Computed values

As2SO6 (P21212) by HSE06+D3 → net magnetic moment 0.00 μB per formula unit
MgSc2O4 (Imma) by r2SCAN → net magnetic moment 0.00 μB per formula unit
CdSn4Te5 (R-3m) by r2SCAN+rVV10 → net magnetic moment 0.00 μB per formula unit
FeSi2O5(OH) (C2) by r2SCAN+U (remark: the magnetic order is undecided) → net magnetic moment 5.0 μB per formula unit
TiNi4P2 (P42/mnm) by r2SCAN (remark: the magnetic order is undecided) → net magnetic moment 0.71 μB per formula unit
CdAlAsS (R3m) by r2SCAN+rVV10 → net magnetic moment 0.00 μB per formula unit
TiWCo5RuAl4 (Pmmm) by BEEF-vdW (remark: another spin order may be lower) → net magnetic moment 2.76 μB per formula unit
delafossite AgCrO2 (R-3m) by PBEsol (remark: not the ground state) → net magnetic moment 3.00 μB per formula unit